Simulation summary

- Pb9Te2Se (C2/m): DFT-HSE06 volume of the conventional unit cell 778.2 Å³, number of formula units Z 2
- B34O9S28 (R3): r2SCAN+rVV10 volume of the conventional unit cell (hexagonal axes) 2803 Å³, number of atoms in the cell 213, volume per atom 13.16 Å³
- SmB2C2 (P4/mbm): DFT-PBEsol volume of the conventional unit cell 106.3 Å³, number of atoms in the cell 10, volume per atom 10.63 Å³
- Al4GaN5 (Immm): PET-MAD-S 1.6 (machine-learned potential) volume of the conventional unit cell 169.4 Å³, number of formula units Z 2, volume per atom 8.472 Å³
- TiGe2O6 (C222): DFT-r2SCAN volume of the conventional unit cell 322.9 Å³, number of atoms in the cell 18
- orthorhombic Ga2Se3: PET-MAD-S 1.6 (machine-learned potential) volume of the conventional unit cell (10 atoms) 253.2 Å³
- TlSrLaWO6 (F-43m): DFT-PBE volume of the conventional unit cell 643.8 Å³, number of formula units Z 4, volume per atom 16.10 Å³
- CdMn2O4 (I41/a): r2SCAN+U volume of the conventional unit cell (Z = 4) 334.9 Å³
- RaSr2Se3 (P-3m1): DFT-PBEsol volume of the conventional unit cell (6 atoms) 194.8 Å³, volume per atom 32.46 Å³
- AlPS4 (I-4): rSCAN volume of the conventional unit cell (12 atoms) 271.2 Å³, volume per atom 22.60 Å³
- tetragonal Mn2B: revTPSS volume of the conventional unit cell (12 atoms) 104.8 Å³
- ReSi (P213): r2SCAN+rVV10 volume of the conventional unit cell (Z = 4) 107.8 Å³